Computed values

Bi$_2$MnO$_4$ in No. 14 (temperature: 300) was studied in hybrid DFT (HSE06) (remark: without scattering by spins), where its κ$_{ph}$ at 300 K along the most thermally conductive direction, from the BTE at the HSE06 level equals 1.90 W/(m·K), its average lattice thermal conductivity without isotope scattering at 300 K from the Boltzmann transport equation using HSE06 equals 1.38 W/(m·K), its a-axis lattice thermal conductivity at 300 K (BTE, HSE06) equals 1.65 W/(m·K), its b-axis lattice thermal conductivity at 300 K (HSE06, phonon BTE) equals 1.13 W/(m·K) and its κ$_L$ along c at 300 K (HSE06, phonon BTE) equals 1.41 W/(m·K). BaAlO(BO$_3$) in No. 66 was studied in hybrid DFT (HSE06), where its κ$_{ph}$ at 300 K along the most thermally conductive direction, from the BTE at the HSE06 level equals 3.77 W/(m·K). Ba2SrSeO6 in Fm-3m was studied in hybrid DFT (HSE06), where its κ$_{ph}$ at 300 K along the most thermally conductive direction, from the BTE at the HSE06 level equals 2.58 W/(m·K). NaCaTmS3 in Imm2 (temperature: 300) was studied in hybrid DFT (HSE06), where its κ$_{ph}$ at 300 K along the most thermally conductive direction, from the BTE at the HSE06 level equals 7.00 W/(m·K), its average lattice thermal conductivity without isotope scattering at 300 K from the Boltzmann transport equation using HSE06 equals 5.28 W/(m·K), its fraction of the scattering of heat-carrying phonons arising from four-phonon (4ph) processes in an HSE06 Boltzmann transport calculation at 300 K equals 11.5 %, its phonon mean free path at 50% cumulative lattice thermal conductivity at 300 K (BTE, HSE06) equals 44.1 nm, its a-axis lattice thermal conductivity at 300 K (BTE, HSE06) equals 5.57 W/(m·K) and its b-axis lattice thermal conductivity at 300 K (HSE06, phonon BTE) equals 7.00 W/(m·K). Within hybrid DFT (HSE06), MgMo$_2$O$_7$ in No. 14 (temperature: 300) is found to have a κ$_{ph}$ at 300 K along the most thermally conductive direction, from the BTE at the HSE06 level of 1.72 W/(m·K), an average lattice thermal conductivity without isotope scattering at 300 K from the Boltzmann transport equation using HSE06 of 1.33 W/(m·K), a fraction of the scattering of heat-carrying phonons arising from four-phonon (4ph) processes in an HSE06 Boltzmann transport calculation at 300 K of 39.8 %, a phonon mean free path at 50% cumulative lattice thermal conductivity at 300 K (BTE, HSE06) of 9.6 nm, an a-axis lattice thermal conductivity at 300 K (BTE, HSE06) of 1.72 W/(m·K) and a b-axis lattice thermal conductivity at 300 K (HSE06, phonon BTE) of 1.48 W/(m·K). Within hybrid DFT (HSE06), BeH$_2$ in No. 122 (temperature: 300) is found to have a κ$_{ph}$ at 300 K along the most thermally conductive direction, from the BTE at the HSE06 level of 18.27 W/(m·K), an average lattice thermal conductivity without isotope scattering at 300 K from the Boltzmann transport equation using HSE06 of 17.18 W/(m·K), a fraction of the scattering of heat-carrying phonons arising from four-phonon (4ph) processes in an HSE06 Boltzmann transport calculation at 300 K of 38.6 %, a phonon mean free path at 50% cumulative lattice thermal conductivity at 300 K (BTE, HSE06) of 13.7 nm, an a-axis lattice thermal conductivity at 300 K (BTE, HSE06) of 18.27 W/(m·K) and a b-axis lattice thermal conductivity at 300 K (HSE06, phonon BTE) of 18.27 W/(m·K). Sr$_6$ZrO$_8$ in No. 225 was studied in hybrid DFT (HSE06), where its κ$_{ph}$ at 300 K along the most thermally conductive direction, from the BTE at the HSE06 level equals 4.47 W/(m·K). Cd₄TeSeS₂ in I4̄2m, no. 121 was studied in hybrid DFT (HSE06), where its κ$_{ph}$ at 300 K along the most thermally conductive direction, from the BTE at the HSE06 level equals 6.66 W/(m·K) and its κ$_L$ enhancement of the isotopically pure crystal over natural abundance at 300 K in HSE06 equals 1.53 %. TiOS in No. 87 (temperature: 300) was studied in hybrid DFT (HSE06), where its κ$_{ph}$ at 300 K along the most thermally conductive direction, from the BTE at the HSE06 level equals 4.96 W/(m·K), its average lattice thermal conductivity without isotope scattering at 300 K from the Boltzmann transport equation using HSE06 equals 3.28 W/(m·K), its fraction of the scattering of heat-carrying phonons arising from four-phonon (4ph) processes in an HSE06 Boltzmann transport calculation at 300 K equals 11.0 %, its phonon mean free path at 50% cumulative lattice thermal conductivity at 300 K (BTE, HSE06) equals 17.5 nm, its a-axis lattice thermal conductivity at 300 K (BTE, HSE06) equals 2.43 W/(m·K) and its b-axis lattice thermal conductivity at 300 K (HSE06, phonon BTE) equals 2.43 W/(m·K). cristobalite-type BAsO$_4$ (temperature: 300) was studied in hybrid DFT (HSE06), where its κ$_{ph}$ at 300 K along the most thermally conductive direction, from the BTE at the HSE06 level equals 43.46 W/(m·K), its average lattice thermal conductivity without isotope scattering at 300 K from the Boltzmann transport equation using HSE06 equals 40.37 W/(m·K), its fraction of the scattering of heat-carrying phonons arising from four-phonon (4ph) processes in an HSE06 Boltzmann transport calculation at 300 K equals 13.0 %, its phonon mean free path at 50% cumulative lattice thermal conductivity at 300 K (BTE, HSE06) equals 73.5 nm, its a-axis lattice thermal conductivity at 300 K (BTE, HSE06) equals 43.46 W/(m·K) and its b-axis lattice thermal conductivity at 300 K (HSE06, phonon BTE) equals 43.46 W/(m·K). K$_2$NiO$_2$ in No. 71 (temperature: 300) was studied in hybrid DFT (HSE06), where its κ$_{ph}$ at 300 K along the most thermally conductive direction, from the BTE at the HSE06 level equals 17.20 W/(m·K), its average lattice thermal conductivity without isotope scattering at 300 K from the Boltzmann transport equation using HSE06 equals 7.71 W/(m·K), its fraction of the scattering of heat-carrying phonons arising from four-phonon (4ph) processes in an HSE06 Boltzmann transport calculation at 300 K equals 19.2 %, its phonon mean free path at 50% cumulative lattice thermal conductivity at 300 K (BTE, HSE06) equals 7.5 nm, its a-axis lattice thermal conductivity at 300 K (BTE, HSE06) equals 1.99 W/(m·K) and its b-axis lattice thermal conductivity at 300 K (HSE06, phonon BTE) equals 3.59 W/(m·K). Within hybrid DFT (HSE06), Hg$_2$SnSiAs$_4$ in No. 82 (temperature: 300) (remark: without scattering by electrons, k-mesh untested) is found to have a κ$_{ph}$ at 300 K along the most thermally conductive direction, from the BTE at the HSE06 level of 1.40 W/(m·K), an average lattice thermal conductivity without isotope scattering at 300 K from the Boltzmann transport equation using HSE06 of 1.36 W/(m·K), an a-axis lattice thermal conductivity at 300 K (BTE, HSE06) of 1.40 W/(m·K), a b-axis lattice thermal conductivity at 300 K (HSE06, phonon BTE) of 1.40 W/(m·K) and a κ$_L$ along c at 300 K (HSE06, phonon BTE) of 1.25 W/(m·K).